DFT results

With PET-OMat-S (machine-learned potential), we obtain for Sm-type lithium metal (+2.25% shear, axes [11-20] and [0001]) an energy relative to the unstrained cell of 0.149 meV/atom and a shear stress of 0.094 GPa.
Calculations on sodium zinc antimonide [P4/nmm] ((001) plane strained biaxially by +2%, remaining dimensions unchanged) with PET-OMAD-S (machine-learned potential) yield an energy relative to the unstrained cell of 4.804 meV/atom and a mean in-plane stress, positive in tension of 1.537 GPa.
With PET-OMat-S (machine-learned potential), we obtain for ZnO [F-43m] (+3% biaxial strain in the (111) plane) an energy relative to the unstrained cell of 15.91 meV/atom and a mean in-plane stress, positive in tension of 6.705 GPa.
Calculations on Ag [Fm-3m] (+0.75% biaxial strain in the (001) plane) with CHGNet 0.3.0 (machine-learned potential) yield an energy relative to the unstrained cell of 0.365 meV/atom and a mean in-plane stress, positive in tension of 0.423 GPa.
Calculations on B3 aluminum phosphide (under biaxial strain of -2% in the (001) plane) with PBE yield an energy relative to the unstrained cell of 6.984 meV/atom and a mean in-plane stress, positive in tension of -2.704 GPa.
With GFN1-xTB (tight binding), we obtain for zinc-blende beryllium telluride (under biaxial strain of +0.75% in the (001) plane) an energy relative to the unstrained cell of 1.137 meV/atom and a mean in-plane stress, positive in tension of 1.139 GPa.
Calculations on 3C-SiC [F-43m] (-1.6% uniaxial strain along [110]) with GFN1-xTB (tight binding) yield an energy relative to the unstrained cell of 3.226 meV/atom and a uniaxial stress, positive in tension of -5.766 GPa.
Calculations on magnesium oxide (under biaxial strain of -2.4% in the (001) plane) with rigid-ion Morse (force field) yield an energy relative to the unstrained cell of 12.45 meV/atom and a mean in-plane stress, positive in tension of -9.263 GPa.